zinc-blende cadmium sulphide, Ta_i by DFT-HSE06 (remark: further charges may be stable) -> E(2+/+) - E_VBM 1.87 eV, E_CBM - E(2+/+) 0.24 eV
Rb2Pb2AsP [P3m1] by r2SCAN+rVV10 -> VB1–VB2 splitting 0.38 eV
Cs2AgSbF6 [Fm-3m] by HSE06+BSE -> binding energy E_bind of the lowest momentum-direct exciton 1.796 eV, energy of the lowest optically active exciton 3.498 eV, strong-absorption edge at α = 10 × 10⁴ cm⁻¹ 3.309 eV, optical reflectivity at a wavelength of 589 nm 8.967 %, refractive index n (λ = 589 nm) 1.855
CuAsSe [Pbcn], Cu vacancy by a hydrogen-like model (on r2SCAN's band mass) (remark: a hydrogen-like estimate) -> defect acceptor ionization energy E_A − E_V calculated with HSE06 0.02 eV, HSE06 depth of the defect's deepest level from the nearer band edge 0.02 eV
Ni5Co3Cu3 [Cm] by DFT-HSE06 -> calculated bandgap energy 0.00 eV
Al2O3 [R-3c], Mo migration by the interstitial mechanism, corundum, charge +2, unpaired electrons: 2 by DFT-r2SCAN (remark: 1 of the search's elastic bands or relaxations gave no result, which could hide a lower path) -> migration barrier E_m in the [0 0 1] direction 3.48 eV, upper bound to the energy barrier for migration in three dimensions 4.14 eV
RbLiHfSe3 [P2_1/m] by r2SCAN+rVV10 -> nearest-neighbour bond length d(Li–Se) 2.48 angstrom, nearest-neighbour bond length d(Hf–Se) 2.58 angstrom, nearest-neighbour bond length d(Rb–Se) 3.40 angstrom
CeAc2N3 [Cmc21] by DFT-r2SCAN -> electron effective mass along the c axis 0.61 mₑ, m_e*[100] 0.88 mₑ, electron effective mass along [010] 1.4 mₑ
Cs2Pd2PtSe4 [Fmmm], biaxially strained by -1.5% in the (010) plane by MACE-MPA-0 (machine-learned potential) -> cell volume per atom 30.1 A^3/atom
Ti2V3Cr [R-3m] by DFT-r2SCAN -> Curie transition temperature 382 K, MFA critical temperature T_c 643 K, Weiss temperature θ_W -542 K, spin-wave bandwidth 385 meV
RbNaAu2Se2 [Amm2] by r2SCAN+rVV10 -> absolute value of eQV_zz/h at the sodium nucleus 1.67 MHz, frequency of the uppermost Na NQR line 0.920 MHz
Sr3CaNi2W2O12 [P1] by r2SCAN+U (remark: without LO-TO splitting) -> ω_max(Γ) 843 cm-1
Sc3Hf3Pd2Al4 [F-43m] by DFT-r2SCAN -> bulk modulus B_0 113 GPa
Pd2CuAg [P4/mmm] by DFT-r2SCAN -> Im ε_inter at ħω = 0.5 eV 19, Im ε_inter at ħω = 0.75 eV 21, Im ε_inter at ħω = 1 eV 22, Im ε_inter at ħω = 1.25 eV 21, Im ε_inter at ħω = 1.5 eV 21, Im ε_inter at ħω = 2 eV 14
TaRu7 [P-6m2], dilute Mg solute by DFT-r2SCAN (remark: it replaces Ru) -> ΔH_soln (at solute saturation) 1.33 eV, volume change of the host lattice 2.6 Å³ per solute atom
La2Pd3Ge5 [Ibam] by DFT-r2SCAN -> optical reflectivity R at 450 nm 49 %, optical reflectivity R at 550 nm 50 %, optical reflectivity R at 633 nm 54 %, optical reflectivity R at 650 nm 54 %